{"compound": "Cd3SeS2", "space_group": "Fdd2", "system": "S on Cd's site, site 16b at 0.01 0.08 0.5, in the growth that favours it most", "method": "r²SCAN+rVV10 with HSE06 band edges", "formation energy (charge +2, Fermi level at VBM) [eV]": 1.39, "formation energy (charge +1, Fermi level at VBM) [eV]": 1.62, "formation energy (charge 0, Fermi level at VBM) [eV]": 2.15, "formation energy (charge -1, Fermi level at VBM) [eV]": 3.62, "formation energy (charge -2, Fermi level at VBM) [eV]": 5.37}
{"compound": "Sb2Se2S", "space_group": "No. 166", "system": "N dopant on a Se site", "method": "the study of a defect (r²SCAN+rVV10, against HSE06's band edges)", "E_f(defect) at EF = (EV + EC)/2 for the most favorable chemical potentials [eV]": 2.40}
{"compound": "Pt3La2", "space_group": "No. 43", "method": "r²SCAN", "Fermi-level DOS including spin-orbit effects [per eV per atom]": 0.40, "cohesive energy with SOC [eV per atom]": 5.76}
{"compound": "SrZnSn5", "space_group": "P1", "method": "r²SCAN", "magnetic moment per atom [Bohr magnetons per atom]": 0.00}
{"compound": "NbInB2O6", "space_group": "No. 31", "method": "r²SCAN", "most intense Raman peak [cm⁻¹]": 693, "Raman peak area percent (strongest line)": 45, "Raman efficiency of the strongest peak [×10⁻⁹ per cm per sr]": 900, "sum of the scattering efficiencies of all Raman lines [×10⁻⁹ per cm per sr]": 2000, "average electronic dielectric constant": 3.95}
{"compound": "Cu3LaO4", "space_group": "No. 223", "method": "r²SCAN+U", "electron occupation of the 2p subshell per oxygen atom": 4.9, "mean energy of the filled oxygen 2p states measured from the Fermi level [eV]": -4.03}
{"compound": "Cu3AsO4", "space_group": "No. 121", "method": "HSE06 + SOC", "smallest principal electron effective mass [m_e]": 0.30, "electron effective mass along the heaviest direction [m_e]": 0.35, "electron density-of-states effective mass [m_e]": 0.30, "CB effective density of states at 300 K [cm^-3]": 4.1e+18, "mh* [m_e]": 3.8, "hole effective mass along the lightest direction [m_e]": 3.2}
{"compound": "Zn2Fe3", "space_group": "No. 2", "method": "r²SCAN", "elastic constant C11 [GPa]": 224, "elastic constant C12 [GPa]": 100, "elastic constant C13 [GPa]": 91.3, "elastic constant C22 [GPa]": 202, "elastic constant C23 [GPa]": 107, "elastic constant C33 [GPa]": 221}